Calculated properties

r²SCAN with HSE06 band edges run on Be1 Cd2 O3 (#36), Li-for-Be substitution (Li_Be) finished: E(0/-) - E_VBM = 0.70 eV, E_CBM - E(0/-) = 1.44 eV
r²SCAN with HSE06 band edges run on As3 Be2 P1 Sn2 (#5), As vacancy (V_As), site 2a at 0 0.8 0 finished: E(+/0) - E_VBM = 0.57 eV, E_CBM - E(+/0) = 0.80 eV, E(0/-) - E_VBM = 0.88 eV, E_CBM - E(0/-) = 0.48 eV